Simulation summary

GaAs (gallium arsenide) / DFT (PBE) / volume of the unit cell 191.4 Å³ / number of atoms in the cell 8
PbSe (lead selenide) in I4/mmm / r2SCAN+rVV10 / unit cell volume (Z = 2) 116.2 Å³ / volume per atom 29.05 Å³
Au2SiS3 in Cc / PET-OMat-S (machine-learned potential) / volume of the conventional unit cell 659.3 Å³ / number of atoms in the cell 24 / volume per atom 27.47 Å³
CuInO2 (copper indium oxide) in P3m1 / DFT (LDA) / cell volume V (4 atoms) 53.02 Å³ / volume per atom 13.26 Å³
Na2PbI4 in Cmmm / r2SCAN+rVV10 / unit cell volume (14 atoms) 523.2 Å³
Na in Pm-3n / EAM (force field) / cell volume (8 atoms) 321.2 Å³
InGa3As4 in I-42m / DFT (r2SCAN) / unit cell volume 385.4 Å³ / number of formula units Z 2
Ca2In3GaB4O14 in R3 / DFT (PBEsol) / unit cell volume (hexagonal axes) 1093 Å³ / number of atoms in the cell 72 / volume per atom 15.18 Å³
Pt6Al8Si in R-3 / r2SCAN+SOC / conventional cell volume (hexagonal axes) 709.3 Å³ / number of formula units Z 3
Ag2AlBO4 in I-4 / HSEsol / volume of the unit cell (16 atoms) 169.4 Å³ / volume per atom 10.59 Å³
InB2P3 in Imm2 / PET-OMAD-S (machine-learned potential) / unit cell volume (Z = 2) 180.7 Å³
ordered InP0.5As0.5 in P3m1 / DFT (PBEsol) / unit cell volume (4 atoms) 107.0 Å³
In4Ga2Sb3As3 in Cm / DFT (PBE) / cell volume 740.4 Å³ / number of formula units Z 2
ZnF2 in Pa-3 / DFT (r2SCAN) / conventional cell volume (12 atoms) 126.2 Å³ / volume per atom 10.52 Å³
SnF3 in R-3 / r2SCAN+rVV10 / cell volume V (hexagonal axes, 24 atoms) 378.5 Å³
NiAuIn2 in Fm-3m / DFT (r2SCAN) / unit cell volume (Z = 4) 281.1 Å³ / volume per atom 17.57 Å³